formula; symmetry; functional; remark; ionic contribution to the clamped EO tensor element r42 [pm/V]; ionic contribution to the clamped EO tensor element r51 [pm/V]; ionic contribution to the clamped EO tensor element r33 [pm/V]; ionic contribution to the clamped EO tensor element r13 [pm/V]; ionic contribution to the clamped EO tensor element r23 [pm/V]
tellurium dioxide; Fdd2, No. 43; r²SCAN; signs depend on the cell's orientation; -5.41; -4.56; -2.83; -1.51; -1.06